Calculated properties

r²SCAN predicts that TmPtScO5 (Cm) has a formation energy per atom of -2.69 eV/atom.
WC predicts that orthorhombic SnBa$_{2}$F$_{6}$ (Immm, No. 71) has a formation energy per atom of -3.44 eV/atom.
r²SCAN predicts that tetragonal Pd$_{5}$Ti$_{3}$ (P4/mmm, No. 123) has a formation energy per atom of -0.63 eV/atom.
r2SCAN+rVV10 predicts that orthorhombic BiY$_{4}$P$_{2}$ (Cmcm, No. 63) has a formation energy per atom of -1.43 eV/atom.